tetragonal B4P2NSb (space group P-4m2) / DFT-PBEsol (remark: without LO-TO splitting) / highest zone-center phonon frequency: 818 cm⁻¹
tetragonal ordered YAs0.8P0.2 (space group I4/m) / DFT-r2SCAN / phonon energy below which half of the resistivity at 77 K lies: 22 meV
orthorhombic YZrAu2 (space group Amm2) / DFT-r2SCAN / mean Bader charge (Y): 1.77 e / mean Bader charge (Zr): 1.68 e / mean Bader charge (Au): -1.72 e
rhombohedral Cs2Cu3SnF12 (space group R-3m) / r2SCAN+U / field gradient Vzz (Cs): -0.32 ×10²¹ V/m² / field gradient's asymmetry (Cs): 0.47 / quadrupole coupling size (Cs): 0.026 MHz / highest NQR line (Cs): 0.006 MHz / field gradient Vzz (Cu): -22.0 ×10²¹ V/m² / field gradient's asymmetry (Cu): 0.04
orthorhombic Ba3Al2Sn2 (space group Immm) / DFT-r2SCAN / net magnetic moment: 0.0 μB per atom
Au2In2SnSb (space group R3m) / AM05 / calculated band gap: 0.0 eV
cubic perovskite BaZrO3, +2% uniaxial strain along [001] / DFT (LDA) / mean electronic relative permittivity: 4.923 / long-wavelength refractive index (mean over directions): 2.219 / birefringence (extraordinary less ordinary index): -0.009 [measured: unstrained BaZrO3 (Pm-3m): electronic permittivity 4]
trigonal Ca2(OH)2BrCl (space group P3m1) / DFT-r2SCAN / field gradient Vzz (Br): 7.38 ×10²¹ V/m² / field gradient's asymmetry (Br): 0.00 / quadrupole coupling size (Br): 55.1 MHz / highest NQR line (Br): 27.6 MHz / field gradient Vzz (Cl): 1.63 ×10²¹ V/m² / field gradient's asymmetry (Cl): 0.00
I41/a CaMoO4(001) on I41/a CaWO4(001) / r2SCAN+rVV10 / work of separation: 1.48 J/m² / shortest distance across: 2.42 Å / interface dipole: 0.0213 eV
Na2Cd(SO4)2 (space group C2/c) / DFT-r2SCAN / energy above hull: 0.0 meV/atom / cohesive energy: 4.23 eV/atom / density: 3.60 g/cm³
orthorhombic Sc2Te (space group Pnma) / DFT-r2SCAN / states at the Fermi level per eV per atom of its element (Sc 3d): 1.05 / states at the Fermi level per eV per atom of its element (Te 5s): 0.007 / states at the Fermi level per eV per atom of its element (Te 5p): 0.047
orthorhombic Rb2TeSe2 (space group Cmc2_1) / r2SCAN+rVV10 / shear modulus: 11.6 GPa / Young's modulus: 28.7 GPa / Poisson ratio: 0.24 / density: 4.40 g/cm³ / hydrostatic bulk modulus: 18.4 GPa / universal anisotropy index: 0.16